DFT results

1. ordered ZnTe0.5Se0.5 (No. 8): r2SCAN and r2SCAN+rVV10 (remark: signs depend on the cell's orientation) ionic Pockels tensor component r11^ion -0.09 pm/V, ionic Pockels tensor component r23^ion 0.18 pm/V, ionic Pockels tensor component r42^ion 0.15 pm/V, ionic Pockels tensor component r53^ion 0.10 pm/V, ionic Pockels tensor component r31^ion 0.09 pm/V, ionic Pockels tensor component r33^ion 0.01 pm/V
2. SrGe6N8 (No. 44): r²SCAN (remark: signs depend on the cell's orientation) ionic Pockels tensor component r23^ion -1.99 pm/V, ionic Pockels tensor component r13^ion -2.22 pm/V, ionic Pockels tensor component r42^ion -0.76 pm/V, ionic Pockels tensor component r33^ion -0.99 pm/V, ionic Pockels tensor component r51^ion 0.30 pm/V
3. MgZnTeSe (No. 160): r2SCAN and r2SCAN+rVV10 (remark: signs depend on the cell's orientation) ionic Pockels tensor component r22^ion 0.04 pm/V, ionic Pockels tensor component r33^ion -0.23 pm/V, ionic Pockels tensor component r13^ion -0.18 pm/V, ionic Pockels tensor component r51^ion 0.15 pm/V
4. SrCa(CO3)2 (No. 26): r²SCAN (remark: signs depend on the cell's orientation) ionic Pockels tensor component r23^ion -0.96 pm/V, ionic Pockels tensor component r42^ion -0.62 pm/V, ionic Pockels tensor component r13^ion 0.54 pm/V, ionic Pockels tensor component r51^ion 0.42 pm/V, ionic Pockels tensor component r33^ion 0.31 pm/V
5. Na3LiP2O7 (No. 20): r²SCAN (remark: signs depend on the cell's orientation) ionic Pockels tensor component r52^ion -0.27 pm/V, ionic Pockels tensor component r41^ion -0.16 pm/V, ionic Pockels tensor component r63^ion -0.03 pm/V
6. Ba2MoO5 (No. 107): r²SCAN (remark: signs depend on the cell's orientation) ionic Pockels tensor component r33^ion 3.28 pm/V, ionic Pockels tensor component r51^ion -1.73 pm/V, ionic Pockels tensor component r13^ion 0.13 pm/V
7. GaAlSe3 (No. 9): r2SCAN and r2SCAN+rVV10 (remark: signs depend on the cell's orientation) ionic Pockels tensor component r33^ion 2.41 pm/V, ionic Pockels tensor component r11^ion -0.14 pm/V, ionic Pockels tensor component r23^ion -1.03 pm/V, ionic Pockels tensor component r21^ion 0.28 pm/V, ionic Pockels tensor component r62^ion 0.28 pm/V, ionic Pockels tensor component r42^ion -0.57 pm/V
8. InAsS3 (No. 36): r2SCAN and r2SCAN+rVV10 (remark: signs depend on the cell's orientation) ionic Pockels tensor component r51^ion -25.8 pm/V, ionic Pockels tensor component r33^ion 5.51 pm/V, ionic Pockels tensor component r13^ion -1.99 pm/V, ionic Pockels tensor component r23^ion 1.16 pm/V, ionic Pockels tensor component r42^ion 0.81 pm/V